Formula & Space group & Functional & Result \\
\hline
tetragonal HgF & #139 & revPBE+D3 & conventional cell volume (8 atoms) 157.4 Å³ \\
orthorhombic HfSi₂O₆ & #21 & PBE & volume of the conventional unit cell 315.0 Å³; number of atoms in the cell 18 \\
In2Al2N3P & Pmm2 & PBEsol & unit cell volume 118.5 Å³; number of atoms in the cell 8 \\
triclinic Al₇IrW₁₂O₄₈ & #1 & r²SCAN & unit cell volume 1059 Å³; number of formula units Z 1 \\
cubic CsSrCrUO₆ & #216 & HSE06 & unit cell volume (Z = 4) 557.6 Å³ \\
δ3-MoN & - & PBE & unit cell volume (16 atoms) 162.4 Å³; volume per atom 10.15 Å³ \\
rhombohedral InGaZnO₄ & #160 & PET-OMAD-S (machine-learned potential) & unit cell volume (hexagonal axes, Z = 3) 245.6 Å³ \\
cubic MgLa₃ & #221 & r²SCAN & unit cell volume (Z = 1) 135.4 Å³ \\
cubic BaSiCl₆ & #225 & LDA & volume of the conventional unit cell 1083 Å³; number of formula units Z 4 \\
orthorhombic Sn₂GeRuS₄ & #36 & r²SCAN & cell volume V 758.4 Å³; number of atoms in the cell 32; volume per atom 23.70 Å³ \\
weberite-type Ag2NiCrF7 & Imma & r2SCAN+U & cell volume V 574.6 Å³; number of atoms in the cell 44 \\
orthorhombic Zr₃S₄ & #65 & r²SCAN & volume of the unit cell (14 atoms) 275.7 Å³ \\
α-cristobalite-like CO₂ & #92 & PBEsol & volume of the conventional unit cell (Z = 4) 90.82 Å³ \\
trigonal In₄B₂P₅Sb & #156 & PET-OMat-S (machine-learned potential) & unit cell volume 266.4 Å³; number of atoms in the cell 12; volume per atom 22.20 Å³ \\
cubic LiMgPtSn & #216 & r²SCAN & unit cell volume (16 atoms) 266.9 Å³ \\
monoclinic NiFeO(AsO₄) & #15 & PBE+U & unit cell volume 391.4 Å³; number of formula units Z 4 \\
MgCd3SeTe3 & Cm & r²SCAN & unit-cell volume 531.4 Å³; number of atoms in the cell 16 \\
rock-salt RbBr & #225 & r2SCAN+rVV10 & unit-cell volume 321.0 Å³; number of formula units Z 4 \\
orthorhombic Fe₆Ni₈AlGa & #65 & MACE-MPA-0 (machine-learned potential) & cell volume 373.7 Å³; number of formula units Z 2 \\
CdCuAs & I41md & PBEsol & unit cell volume (Z = 4) 221.1 Å³ \\
Nb4Fe7Sn & P-3m1 & PBEsol & cell volume V 160.4 Å³; number of atoms in the cell 12 \\
orthorhombic TiSiO₄ & #65 & PBEsol & cell volume (Z = 2) 109.2 Å³ \\
tetragonal Sc₂BC₂ & #139 & PBE & unit cell volume 118.4 Å³; number of atoms in the cell 10 \\
rock-salt PrAs & - & r2SCAN+rVV10 & cell volume (8 atoms) 223.4 Å³ \\